Simulation summary

Sr2V2O7 (C2/m, No. 12), (010)-oriented surface, Sr termination above 2 O, from the bulk band edges
functional: hybrid DFT (HSE06)
CBM depth below vacuum: 1.31 eV

AgFe(SeO3)2 (Pna21, No. 33), (100)-oriented surface, O termination above O, Se, O and Ag, from the bulk band edges
functional: r2SCAN+U
CBM depth below vacuum: 6.90 eV

AuPO4 (C2/c, No. 15), (001)-oriented surface, half a plane of Au termination above O, from the bulk band edges
functional: DFT (r2SCAN)
CBM depth below vacuum: 4.76 eV

α-SrCr2O4, (011)-oriented surface, half a plane of O termination above Sr, from the bulk band edges
functional: r2SCAN+U
CBM depth below vacuum: 1.41 eV

Ca2CuO3 (Immm, No. 71), (110)-oriented surface, O termination above Ca2CuO2, from the bulk band edges
functional: hybrid DFT (HSE06)
CBM depth below vacuum: 2.59 eV

KGdMo2O8 (P-1, No. 2), (01-1)-oriented surface, O termination above 2 O, from the bulk band edges
functional: DFT (r2SCAN)
CBM depth below vacuum: 3.94 eV

Al2GeSe (I-42d, No. 122), (101)-oriented surface, half a plane of Al termination above Ge, from the bulk band edges
functional: DFT (r2SCAN)
CBM depth below vacuum: 3.65 eV

CaZnAs (C2/m, No. 12), (001)-oriented surface, 12.7 Å thick
functional: HISS
CBM depth below vacuum: 2.30 eV

Ca2PbBr6, 2D form
functional: DFT (r2SCAN)
CBM depth below vacuum: 3.27 eV

defect chalcopyrite ZnGa2Te4 (I-4), (100) surface, ending in 2 Te over ZnGa2, from the bulk band edges
functional: r2SCAN+rVV10
CBM depth below vacuum: 4.39 eV

Ca3VN3 (Cmcm, No. 63), (001)-oriented surface, Ca3VN3 termination above Ca3VN3, from the bulk band edges
functional: DFT (r2SCAN)
CBM depth below vacuum: 2.31 eV

InNbO4 (C2/m, No. 12), (001)-oriented surface, O termination above O and InO, from the bulk band edges
functional: DFT (r2SCAN)
CBM depth below vacuum: 2.94 eV

LuCu2O4 (I41/a, No. 88), (211)-oriented surface, LuO2 termination above Cu3O2, from the bulk band edges
functional: hybrid DFT (HSE06)
CBM depth below vacuum: 4.75 eV

K2SnBr4 (C2/m, No. 12), (110)-oriented surface, 8.1 Å thick
functional: mBEEF
CBM depth below vacuum: 2.85 eV

Tl2Au2P2Se6 (C2/m), (100) surface, ending in Se over Tl, from the bulk band edges
functional: hybrid DFT (HSE06)
CBM depth below vacuum: 3.86 eV

ordered InGa0.5Al0.5Se3 (C2/c, No. 15), (110)-oriented surface, 8.7 Å thick
functional: hybrid DFT (HSE06)
CBM depth below vacuum: 4.14 eV

BaGe(AsO4)2 (C2/m), (11-2) surface, ending in O over O, O, O and BaGeAs2, from the bulk band edges
functional: DFT (r2SCAN)
CBM depth below vacuum: 4.28 eV

Sn5O6 (P21/c, No. 14), (100)-oriented surface, Sn termination above O, O, Sn and O, from the bulk band edges
functional: hybrid DFT (HSE06)
CBM depth below vacuum: 3.02 eV

FeRuO4 (P21/c), (001) surface, ending in 2 O over FeRu, from the bulk band edges
functional: hybrid DFT (HSE06)
CBM depth below vacuum: 5.55 eV

CuIn2AsTe2 (I-4m2, No. 119), (116)-oriented surface, Te termination above CuIn2As, from the bulk band edges
functional: hybrid DFT (HSE06)
CBM depth below vacuum: 4.49 eV

AlPSe3 (R3, No. 146), 2D form, 4L
functional: HSE06+D3(BJ)
remark: doubtful
CBM depth below vacuum: 3.57 eV

SnGe3Te4 (Pmn21), (010) surface, ending in Ge over SnTe4, from the bulk band edges
functional: hybrid DFT (HSE06)
CBM depth below vacuum: 3.55 eV

ordered Cd0.6Zn0.4S0.4Se0.6 (R3m, No. 160), (11-20)-oriented surface, 4.1 Å thick
functional: DFT-PBEsol
CBM depth below vacuum: 3.71 eV

Sr7Zr(BO3)6 (R-3, No. 148), (10-11)-oriented surface, Sr termination above O, from the bulk band edges
functional: hybrid DFT (HSE06)
CBM depth below vacuum: -0.12 eV

Sb2Se3 (P21/c), (021) surface, ending in 2 Se over Sb, from the bulk band edges
functional: r2SCAN+rVV10
CBM depth below vacuum: 4.74 eV
experiment: Sb2Se3 (Pnma): surface electron affinity = 4.15 eV

Na2CaP2S6·8H2O (C2/c, No. 15), (10-1)-oriented surface, 4 H termination above S, from the bulk band edges
functional: hybrid DFT (HSE06)
CBM depth below vacuum: 1.66 eV

Pb5CdS6 (P-3m1), (10-10) surface, 3.6 Å film
functional: DFT (r2SCAN)
CBM depth below vacuum: 3.47 eV

MgF2 (Pbcn, No. 60), (010)-oriented surface, 5.6 Å thick
functional: DFT-PBEsol
CBM depth below vacuum: 2.30 eV

MnP4 (Cc), (010) surface, ending in 2 P over P, from the bulk band edges
functional: DFT (r2SCAN)
CBM depth below vacuum: 4.34 eV

C14H28Cu2O20 (P-1, No. 2), (011)-oriented surface, H (out of H3O2) termination above half a plane of O, 2 H (out of H4O), H, H2O (out of H4O), half a plane of O, CuO, O, H, H2O2 (out of H3O2) and H, from the bulk band edges
functional: hybrid DFT (HSE06)
CBM depth below vacuum: 3.09 eV

BaNiO3 (P63mc, No. 186), (11-20)-oriented surface, 8.4 Å thick
functional: HSE12
CBM depth below vacuum: 3.90 eV

cuspidine-type La4Ga2O9, (20-1)-oriented surface, GaO2 termination above La4O5, from the bulk band edges
functional: DFT (r2SCAN)
CBM depth below vacuum: 1.05 eV